Task: estimate the DFT-PBEsol result for Fe2NiPtB4 (iron nickel platinum boride) (Pm, monoclinic).
Answer: unit cell volume 67.21 Å³, number of atoms in the cell 8 and volume per atom 8.402 Å³

Q: What does AM05 give for SiGe7 (P-4m2)?
A: The unit cell volume is 182.0 Å³ and the number of atoms in the cell is 8.

Q: What does DFT-HSE06 give for Cd2Hg2Te3S (P1)?
A: The volume of the conventional unit cell is 261.9 Å³ and the number of formula units Z is 1.

Q: What does DFT-r2SCAN give for KCaLaH6 (P-6)?
A: The volume of the conventional unit cell (9 atoms) is 125.2 Å³.

Task: estimate the r2SCAN+U result for MnPd2F6 (manganese palladium fluoride) (P4_2/mnm, tetragonal).
Answer: unit-cell volume 247.3 Å³ and number of formula units Z 2

Q: What does DFT-r2SCAN give for Be3MoN3 (Cmcm)?
A: The unit-cell volume is 282.8 Å³ and the number of formula units Z is 4.

Task: estimate the DFT-r2SCAN result for the Rh-Pt compound Rh5Pt (Cmmm, orthorhombic).
Answer: conventional cell volume 167.8 Å³ and number of atoms in the cell 12

Q: What does DFT-PBEsol give for O8SiSn6 (P6_3mc, hexagonal)?
A: The volume of the unit cell is 538.4 Å³ and the number of atoms in the cell is 30.

Task: estimate the DFT-PBEsol result for C3Hf2NTi2 (R-3m, rhombohedral).
Answer: cell volume (hexagonal axes, Z = 3) 262.5 Å³

Task: estimate the DFT-PBE result for CaLaB8 (calcium lanthanum boride) (Cmmm, orthorhombic).
Answer: conventional cell volume (40 atoms) 433.2 Å³

Task: estimate the DFT-PBEsol result for Y2Ga2AlAs5 (R3m).
Answer: conventional cell volume (hexagonal axes, 30 atoms) 793.6 Å³

Task: estimate the DFT-PBEsol result for LaAlRu2O6 (lanthanum aluminum ruthenium oxide) (R3, rhombohedral).
Answer: unit-cell volume (hexagonal axes, 30 atoms) 329.2 Å³

Q: What does PET-OMat-S (machine-learned potential) give for the V-Ta-Mn compound V6TaMn (Cmmm, orthorhombic)?
A: The unit cell volume is 218.9 Å³, the number of formula units Z is 2 and the volume per atom is 13.68 Å³.

Q: What does PET-OMat-S+D3(BJ) (machine-learned potential) give for MgAgAlSe3 (magnesium silver aluminum selenide) (Cm, monoclinic)?
A: The cell volume (Z = 2) is 297.8 Å³ and the volume per atom is 24.81 Å³.

Task: estimate the rSCAN result for NaTaN2 (sodium tantalum nitride) (R-3m, rhombohedral).
Answer: unit cell volume (hexagonal axes) 142.2 Å³ and number of atoms in the cell 12

Q: What does r2SCAN+rVV10 give for Ag2NaS4Sb (P3_221, trigonal)?
A: The unit-cell volume (Z = 3) is 589.2 Å³.